Q: What does r²SCAN give for Ag2IrSc8 (C2/m, No. 12)?
A: The volume is 21.5 Å³ per atom.

Q: What does r²SCAN give for NbBaF7 (P2_1/m, No. 11)?
A: The shear modulus is 23.5 GPa, the Young's modulus is 60.0 GPa, the Poisson ratio is 0.28, the density is 4.61 g/cm³, the hydrostatic bulk modulus is 43.5 GPa and the universal anisotropy index is 0.77.

Task: estimate the SevenNet-0 (machine-learned potential) result for In4YLa3O12 (Pm, No. 6).
Answer: formation energy -2.55 eV per atom

Task: estimate the r²SCAN result for PdRhCaP2 (I-4m2, No. 119).
Answer: field gradient Vzz (P) 3.61 ×10²¹ V/m² and field gradient's asymmetry (P) 0.14